DFT results

Hf₂Se₃ (space group R3̄, rhombohedral)
functional: r2SCAN
stiffness coefficient c11: 127 GPa
stiffness coefficient c12: 33.9 GPa
stiffness coefficient c13: 56.2 GPa
stiffness coefficient c33: 124 GPa
stiffness coefficient c44: 59.3 GPa
stiffness coefficient c14: 0.1 GPa

InYTeO₆ (space group P312, trigonal)
functional: r2SCAN
stiffness coefficient c11: 278 GPa
stiffness coefficient c12: 137 GPa
stiffness coefficient c13: 98.9 GPa
stiffness coefficient c33: 172 GPa
stiffness coefficient c44: 78.3 GPa
stiffness coefficient c15: -14.0 GPa